Simulation summary

cadmium metasilicate (space group Imm2, no. 44)
functional: PBEsol
volume of the conventional unit cell (Z = 4): 195.2 Å³
volume per atom: 9.760 Å³

FeMo$_4$W$_5$ (space group P4/mmm, no. 123)
functional: PBEsol
volume of the conventional unit cell: 150.9 Å³
number of formula units Z: 1
volume per atom: 15.09 Å³

AuTa (space group Cmcm, no. 63)
functional: r2SCAN
cell volume: 139.2 Å³
number of atoms in the cell: 8

alpha-elemental tin (space group Fd$\bar{3}$m, no. 227)
functional: PBE
unit cell volume: 292.2 Å³
number of atoms in the cell: 8

Hf5TiS6 (space group P-62m)
functional: r²SCAN+SOC
cell volume: 201.0 Å³
number of atoms in the cell: 12

AsCaO$_6$Sb (space group P312, no. 149)
functional: r²SCAN+D3(BJ)
unit cell volume: 110.8 Å³
number of atoms in the cell: 9

Y2SiMoO8 (space group I-4)
functional: r²SCAN-L
unit cell volume (Z = 2): 278.8 Å³

scheelite-type barium tungsten oxide (space group I4$_1$/a, no. 88)
functional: r²SCANh
conventional cell volume: 402.5 Å³
number of formula units Z: 4
volume per atom: 16.77 Å³

GeSb$_2$Se$_2$Te$_2$ (space group Imm2, no. 44)
functional: PET-MAD-S 1.6 (machine-learned potential)
unit cell volume (Z = 2): 422.7 Å³

Fe$_{12}$Th (space group P6/mmm, no. 191)
functional: r2SCAN
volume of the unit cell: 175.1 Å³
number of atoms in the cell: 13

Ba$_{21}$Bi$_8$Br$_{18}$ (space group Fm$\bar{3}$m, no. 225)
functional: r2SCAN
volume of the conventional unit cell: 9112 Å³
number of formula units Z: 4

BaMg$_5$Si$_2$ (space group Immm, no. 71)
functional: r2SCAN
unit cell volume (16 atoms): 381.9 Å³
volume per atom: 23.87 Å³

LaP3O9 (space group C2221)
functional: r²SCAN+rVV10
unit-cell volume: 717.6 Å³
number of atoms in the cell: 52

ScNi4Ag (space group F-43m)
functional: PET-OMat-S (machine-learned potential)
unit cell volume: 317.9 Å³
number of formula units Z: 4
volume per atom: 13.25 Å³

Pt$_4$Sb$_4$Zr$_3$ (space group I$\bar{4}$2m, no. 121)
functional: PET-OMat-S (machine-learned potential)
unit cell volume: 518.0 Å³
number of formula units Z: 2

Zr3NbAl2 (space group P-3m1)
functional: r2SCAN
conventional cell volume (Z = 1): 118.0 Å³

A-site-ordered perovskite BiCu$_3$Mn$_4$O$_{12}$
functional: r2SCAN
unit cell volume: 385.2 Å³
number of atoms in the cell: 40

Ge$_3$K$_2$Pd$_3$ (space group P4/nmm, no. 129)
functional: r²SCAN+rVV10
conventional cell volume: 348.6 Å³
number of formula units Z: 2

InSnTe$_3$Y (space group P3m1, no. 156)
functional: r²SCAN+rVV10
unit cell volume: 198.1 Å³
number of formula units Z: 1

AlInN$_4$Sc$_2$ (space group Pmmm, no. 47)
functional: PBEsol
volume of the conventional unit cell: 86.82 Å³
number of formula units Z: 1
volume per atom: 10.85 Å³

HgMgSe$_5$Zn$_3$ (space group R3m, no. 160)
functional: r2SCAN
volume of the unit cell (hexagonal axes): 741.7 Å³
number of formula units Z: 3
volume per atom: 24.72 Å³

Li$_2$MgMnO$_4$ (space group C2/m, no. 12)
functional: r²SCAN+U
conventional cell volume (16 atoms): 138.6 Å³
volume per atom: 8.660 Å³

CoAgPtNiAl4 (space group Pmmm)
functional: LDA
cell volume: 102.9 Å³
number of atoms in the cell: 8
volume per atom: 12.86 Å³

Cd6TeS5 (space group P1)
functional: PBEsol
volume of the unit cell: 277.6 Å³
number of atoms in the cell: 12

BaGeHgSe$_4$ (space group Ama2, no. 40)
functional: PET-MAD-S 1.6 (machine-learned potential)
cell volume V: 860.6 Å³
number of atoms in the cell: 28

STi$_2$ (space group Pnnm, no. 58)
functional: r2SCAN
volume of the conventional unit cell: 525.6 Å³
number of atoms in the cell: 36

AsTe$_2$Zn$_3$ (space group Imm2, no. 44)
functional: r²SCAN+rVV10
cell volume V: 308.6 Å³
number of atoms in the cell: 12

Ti3Mo2Zn (space group Cmmm)
functional: r2SCAN
unit cell volume (Z = 2): 186.8 Å³
volume per atom: 15.57 Å³

Al$_4$As$_3$GaN$_2$ (space group I$\bar{4}$m2, no. 119)
functional: PBEsol
conventional cell volume: 335.5 Å³
number of formula units Z: 2
volume per atom: 16.77 Å³

Li$_2$PtSn (space group F$\bar{4}$3m, no. 216)
functional: PBE
cell volume (16 atoms): 256.8 Å³

zirconium titanate (space group P2/c, no. 13)
functional: PBEsol
unit cell volume: 125.4 Å³
number of atoms in the cell: 12

beta-tellurium(VI) oxide
functional: MACE-MPA-0 (machine-learned potential)
unit-cell volume (hexagonal axes, 24 atoms): 291.8 Å³